r²SCAN run on SrYPt2As2 (P6_3/mmc) finished: superconducting gap Δ = 0.047 meV, London magnetic penetration depth = 60 nm, coherence length in the superconducting state = 2000 nm, Sommerfeld constant γ including the electron-phonon factor (1 + λ) = 6.1 mJ/(K² mol of formula units), DOS at E_F summed over both spin channels = 0.30 per eV per atom, plasma frequency ω_p = 3.9 eV
r²SCAN+rVV10 run on NaEu2Se3 (Immm) finished: interband ε_2 at 3 eV = 1.5, interband ε_2 at 5 eV = 5.6